Calculated properties

According to r2SCAN, MgNiGe2O6 in R3 (remark: the magnetic order is undecided) has a total spin moment of 2.0 μB/formula unit.
According to r2SCAN, FeCu2Co2Pt4 in Cm (remark: another spin order may be lower) has a total magnetic moment of 8.49 μB/formula unit.
At the WC level, Heusler GdPd₂In (remark: other calculations of this phase find no net moment) shows a net magnetic moment of 7.16 μB per formula unit.
At the rev-vdW-DF2 level, As1 Te2 in C2, monoclinic shows a total spin moment of 0.00 μB per formula unit.
At the HSE06 level, B2 Ba1 O6 Sn1 in R3̄, rhombohedral shows a total spin moment of 0.00 μB/formula unit.
According to r2SCAN, the gallium carbide Ga₃C in P3̄m1, trigonal has a net magnetic moment of 0.00 μB per formula unit.
According to r2SCAN, the silver gold antimonide Ag₉Au₁₇Sb in Imm2, orthorhombic has a net magnetic moment per f.u. of 0.00 μ_B.
At the r2SCAN level, the nickel gallium vanadium selenide NiGaV₃Se₈ in R3m, rhombohedral (remark: the magnetic order is undecided) shows a total magnetic moment of 0.00 μB per formula unit.
According to r2SCAN, Hg1 S3 Se3 Zn5 in Pmm2, orthorhombic has a magnetic moment of 0.00 μB/formula unit.
At the r2SCAN level, the yttrium chromium oxide Y₂CrO₆ in Pc, monoclinic shows a total magnetic moment of 0.00 μB per formula unit.
According to HSE06, SrPt7(SO4)8 in P-1 has a net moment per formula unit of 0.00 μB.
At the r2SCAN level, the Mg-Au-Ga compound MgAu₂Ga in P6₃/mmc, hexagonal shows a magnetic moment per formula unit of 0.00 μB.